{"formula": "Sn2HfO4", "sg": "P42/mbc", "case": "on the lattice of Sn2TiO4", "xc": "HSE06", "calculated band gap [eV]": 2.1}
{"formula": "dimanganese nitride (Mn2N)", "sg": "#194", "case": "pressure: 2 GPa", "xc": "HSE06", "calculated band gap [eV]": 0.0}
{"formula": "rubidium ozonide (RbO3)", "sg": "#14", "case": "(001) slab, terminated by O over O and Rb", "xc": "r²SCAN", "surface energy [J/m2]": 0.2}
{"formula": "MnVO3", "sg": "Cmcm", "xc": "r2SCAN+U", "mean electron mass [m_e]": 2.40}
{"formula": "Cr3Y on amorphous SiO2", "xc": "r2SCAN with HSE06 band edges", "remark": "a learned potential made the glass; doubtful", "hole barrier [eV]": 5.938}
{"formula": "Au2PdCa8", "sg": "#12", "xc": "r²SCAN", "mean Bader basin volume (Ca) [Å³]": 19.3, "mean Bader basin volume (Pd) [Å³]": 62.1, "mean Bader basin volume (Au) [Å³]": 57.9}
{"formula": "Al2B4N5Sb", "sg": "#146", "xc": "r²SCAN", "hole mass (harmonic mean over directions) [m_e]": 1.294, "shear modulus (Hill average) [GPa]": 102.8, "Young's modulus (Hill average) [GPa]": 258.4, "elastic constant C11 [GPa]": 440.3, "elastic constant C12 [GPa]": 129.7}
{"formula": "orthorhombic Ag3Sn(001) with a tetragonal tin(110) overlayer, lattice match 4", "xc": "r2SCAN+rVV10", "work of separation [J/m²]": 1.18, "shortest distance across [Å]": 2.75, "contact potential [eV]": 0.0867}
{"formula": "RuBa2Rb3O6", "sg": "#12", "xc": "r²SCAN", "electron density of states mass [m_e]": 12, "effective density of conduction states at 300 K [per cm³]": 1e+21, "distance to the next conduction band of its spin [eV]": 0.00, "hole mass [m_e]": 7.1, "hole density of states mass [m_e]": 10, "effective density of valence states at 300 K [per cm³]": 8.1e+20}
{"formula": "Rb2NaTa3O9", "sg": "P-3m1", "case": "on the lattice of K2NaTa3O9", "xc": "r2SCAN+D3(BJ)-ATM", "calculated band gap [eV]": 2.7}
{"formula": "CuHg2GaS4", "sg": "I-4", "xc": "PBEsol", "lowest optical phonon at the zone centre (negative if imaginary) [cm⁻¹]": 36.96}
{"formula": "Cr4Si2O7Br2", "sg": "#7", "xc": "r2SCAN+U", "net moment [μB/atom]": 0.0}
{"formula": "YPr2K3S6", "sg": "#12", "xc": "PBEsol", "density [g/cm³]": 3.590, "mean distance to the nearest neighbour [Å]": 2.865, "lattice constant a [Å]": 7.087, "lattice constant b [Å]": 12.28, "lattice constant c [Å]": 7.611, "β of the conventional cell [°]": 108.1}
{"formula": "AuLaO", "sg": "#129", "case": "holes in the valence band", "xc": "r2SCAN + SOC", "remark": "The undoped crystal's own electrons and holes change the coefficient by 10 μV/K or more up to 10¹⁹ per cm³ at 600 K and up to 10²⁰ at 900 K, and the second set's often at heavier doping and lower temperature too. Those values, of which some even have their sign reversed, hang on the gap, and on giving electrons and holes the same relaxation time. r2SCAN usually makes a gap too narrow. HSE06 gives these bands a gap of 0.34 eV", "highest power factor over relaxation time (300 K) [×10¹⁰ W/(m K² s)]": 13, "highest power factor over relaxation time (600 K) [×10¹⁰ W/(m K² s)]": 41, "highest power factor over relaxation time (900 K) [×10¹⁰ W/(m K² s)]": 71}
{"formula": "Yb2O2CN2", "sg": "#164", "xc": "r2SCAN and HSE06", "static permittivity": 11}
{"formula": "TiZr4HfN6", "sg": "#99", "xc": "PBEsol", "lowest optical phonon at the zone centre (negative if imaginary) [cm⁻¹]": 87.04, "resistivity from phonons at 300 K (in the basal plane) [μΩ cm]": 19.42, "resistivity from phonons at 300 K (along c) [μΩ cm]": 23.38, "electron-phonon coupling constant λ": 0.956, "electrons' mean free path at 300 K [nm]": 4.147}